Simulation summary

- hexagonal Ta5S8 (space group P63/mmc, No. 194): r²SCAN frequency-pressure slope of the highest phonon mode 6.0 cm-1/GPa, Grueneisen coefficient of the highest-lying vibrational mode 1.48, bulk modulus B 101 GPa
- AcGaF6 (space group R-3m), at 16 GPa: GGA-PBEsol (remark: without LO-TO splitting) highest Γ-point phonon frequency 653 cm-1
- monoclinic CuCrZrS4 (space group Cm, No. 8), T = 300 K: r²SCAN median vg of heat-carrying phonons along the direction of lowest κ 2.0 km/s, median phonon lifetime (heat-carrying modes, minimum-κ direction) 32 ps
- B-terminated aluminium diboride-type hafnium diboride (0001)–iron(110) interface: r²SCAN+rVV10 reversible work per unit area to separate the interface into two free surfaces 5.48 J/m², work of adhesion (capped at twice the metal surface energy) 5.48 J/m², contact angle (CA) 22 °, interfacial distance 1.73 Å
- trigonal Pd2In3 (space group P-3m1, No. 164): r²SCAN ε′(633 nm) -3.6, imaginary permittivity ε″ at 633 nm 22
- YCo2P2 (space group I4/mmm): PBEsol+DMFT calculated bandgap energy 0.00 eV
- triclinic LaAg9Zn3 (space group P-1, No. 2), neutral zinc on the silver site (Zn_Ag) (14-fold site), 26-atom simulation cell, with respect to the elemental phases: vdW-DF-cx (remark: doubtful: it includes the strain energy of another functional's geometry) energy of formation 0.08 eV
- CaRh4Ge6 (space group I-42m): r²SCAN electric field gradient Vzz at Ca 3.83 ×10²¹ V/m², asymmetry parameter of the electric field gradient at Ca 0.00, modulus of the calcium nuclear quadrupole coupling e²Qq/h 3.78 MHz, highest ν_NQR(Ca) 0.809 MHz, electric field gradient Vzz at Rh 4.98 ×10²¹ V/m², asymmetry parameter of the electric field gradient at Rh 0.89
- cubic Fe2CoGe (space group F-43m, No. 216): r²SCAN average Fe vibrational frequency ωav 224 cm-1, average Co vibrational frequency ωav 203 cm-1, average Ge vibrational frequency ωav 181 cm-1
- orthorhombic ordered In0.25Ga0.75P0.25Sb0.75 (space group Amm2, No. 38): HSE06 (remark: doubtful) k (589 nm) 0.796
- NaSbTe2 (space group Fd-3m), (110) surface: r²SCAN+rVV10 surface energy per unit area 0.41 J/m²
- cubic sodium iodide (100) deposited on tetragonal strontium peroxide (001): r²SCAN+rVV10 with HSE06 band edges valence-band edge of the film above that of the substrate 0.140 eV, conduction-band edge of the film above that of the substrate -0.0959 eV